Simulation summary

Calculations on cesium hexafluoroplatinate(IV) in P3̄m1, No. 164 with HSE03 yield a computed smallest valence-to-conduction band gap at the same k-point of 4.675 eV.
With optPBE-vdW, we obtain for KCO₂H in Cmcm, No. 63 (-1% biaxial strain in the (100) plane) a computed smallest valence-to-conduction band gap at the same k-point of 4.374 eV.
Calculations on Ca₃Ga₂As₄ in C2/c, No. 15 (on the lattice of Ca3Ga2P4) with HSE06 yield a computed smallest valence-to-conduction band gap at the same k-point of 1.372 eV.
Calculations on GaB4P4Sb in I-4 with LDA yield a computed smallest valence-to-conduction band gap at the same k-point of 1.602 eV.